Simulation summary

NaMg₅ (space group #189) by PBEsol -> volume of the conventional unit cell (6 atoms) 143.0 Å³
SiGeS₂ (space group #5) by HSE06+D3 -> unit cell volume 203.9 Å³, number of atoms in the cell 8
Cs₄Sr₄AsPBi₂ (space group #107) by PBEsol -> unit-cell volume 1040 Å³, number of formula units Z 2, volume per atom 43.32 Å³
NbMoN₂ (space group #174) by PW91 -> cell volume V (12 atoms) 136.0 Å³, volume per atom 11.33 Å³